Calculated properties

| compound | symmetry | theory | root-mean-square displacement of La along one axis at 0 K [Å] | root-mean-square displacement of Ru along one axis at 0 K [Å] | root-mean-square displacement of Ge along one axis at 0 K [Å] |
|---|---|---|---|---|---|
| LaRu2Ge2 | I4/mmm | DFT-r2SCAN | 0.037 | 0.034 | 0.037 |